Q: What does r²SCAN+rVV10 give for amorphous Si42Ti32Ge26 oxide (remark: a learned potential made the glass)?
A: The electronic dielectric constant ε_el is 2.98 and the ε(0) is 7.28.

Task: estimate the r²SCAN+rVV10 result for amorphous Si60Sr40 oxide (remark: a learned potential made the glass).
Answer: electronic dielectric constant ε_el 2.62 and ε(0) 8.77

Task: estimate the r²SCAN+rVV10 result for In0.82W0.18Ox glass (remark: a learned potential made the glass).
Answer: electronic dielectric constant ε_el 4.50 and ε(0) 18.5

Q: What does r²SCAN+rVV10 give for In0.1Se0.19S0.71 glass (remark: a learned potential made the glass)?
A: The electronic dielectric constant ε_el is 5.69 and the ε(0) is 8.10.